At the r2SCAN+U level, Li4NiTiO6 (C2) shows a net magnetic moment of 0.00 μB/atom.
According to r2SCAN+rVV10, Cs3Li2PuBr9 (cesium lithium plutonium bromide) (P-3m1) has a net magnetic moment of 0.00 μB/atom.
At the r2SCAN+U level, Bi17W3O33 (bismuth tungsten oxide) (P1) shows a net magnetic moment of 0.02 μB/atom.
At the DFT-HSE06 level, PtSe2 (platinum selenide) (P63/m) shows a net magnetic moment of 0.00 μB/atom.
At the HSEsol level, Li2Sn3Br8 (lithium tin bromide) (C2/m) shows a net magnetic moment of 0.00 μB/atom.
According to optB86b-vdW, W2TeI2 (Cmcm) has a net magnetic moment of 0.00 μB/atom.
At the DFT-r2SCAN level, quadruple perovskite SrCu3Sn4O12 shows a net magnetic moment of 0.15 μB/atom.
At the DFT-r2SCAN level, the Mn-Au-In compound MnAu12In3 (P4/mmm) shows a net magnetic moment of 0.00 μB/atom.